DFT results

Crystal & Symmetry & System & Theory & Conduction-band deformation potential [eV] \\
\hline
NaAg3Ni2O6 & R-3c & temperature: 600, bands: hse06, carriers: electrons, doping: 19 & strained cells' levels (r2SCAN, without spin-orbit coupling) & 2.9 \\
SrO$_{2}$ & Cmce, orthorhombic & temperature: 600, bands: hse06, carriers: electrons, doping: 21 & strained cells' levels (r2SCAN, without spin-orbit coupling) & 1.8 \\
CdSbAs & I212121 & temperature: 600, bands: hse06, carriers: electrons, doping: 19 & strained cells' levels (r2SCAN, without spin-orbit coupling) & 3.8 \\
B-V$_{2}$O$_{5}$ & C2/c, monoclinic & temperature: 900, bands: hse06, carriers: electrons, doping: 19 & strained cells' levels (r2SCAN, without spin-orbit coupling) & 1.0 \\
Ge$_{3}$TeSe$_{2}$ & Pnma, orthorhombic & temperature: 600, bands: hse06, carriers: electrons, doping: 19 & strained cells' levels (r2SCAN, without spin-orbit coupling) & 4.3 \\
CuCd$_{2}$AlS$_{4}$ & I$\bar{4}$, tetragonal & - & strained cells' levels (r2SCAN, without spin-orbit coupling) & 4.9 \\
AcP & Fm-3m & temperature: 600, bands: hse06, carriers: electrons, doping: 19 & strained cells' levels (r2SCAN, without spin-orbit coupling) & 5.4 \\
Cu$_{2}$AlBSe$_{4}$ & I$\bar{4}$, tetragonal & - & strained cells' levels (r2SCAN, without spin-orbit coupling) & 7.0 \\
ordered Hg$_{0.25}$Cd$_{0.75}$Se & P$\bar{4}$3m, cubic & - & strained cells' levels (r2SCAN, without spin-orbit coupling) & 4.2 \\